Simulation summary

| crystal | space group | case | functional | remark | m_e* [mₑ] |
|---|---|---|---|---|---|
| Rb3SbSe4 | I-43m | - | r²SCAN+rVV10 | - | 0.81 |
| Fr2LuAgF6 | Fm-3m | - | r²SCAN | - | 0.46 |
| CaCdC2N4 | R-3m | 1 + 1 superlattice | HLE17 | - | 0.88 |
| NaAg2LaCl6 | R-3 | - | r²SCAN+rVV10 | - | 6.30 |
| ordered K0.5Li0.5NbS3 | R3 | biaxially strained by +2% in the (10-10) plane | r²SCAN | doubtful | 1.22 |
| delafossite AgScO2 | R-3m | - | HISS | - | 0.65 |
| CsHgInF6 | Imma | - | r²SCAN | - | 0.63 |
| RbFeBr3 | C2/c | - | r²SCAN+U+rVV10 | - | 6.20 |